ZrHf<sub>3</sub>N<sub>4</sub> (Pm-3m, No. 221) / r²SCAN / unit-cell volume 93.60 Å³ / number of formula units Z 1
ZnCoFe (P6<sub>3</sub>/mmc, No. 194) / r²SCAN / cell volume V 71.58 Å³ / number of atoms in the cell 6
Mg<sub>5</sub>SeS<sub>4</sub> (I4/mmm, No. 139) / r²SCAN / unit cell volume 364.0 Å³ / number of formula units Z 2 / volume per atom 18.20 Å³
Ta4NbTiC3 (P3m1) / r2SCAN+SOC / cell volume V (9 atoms) 123.4 Å³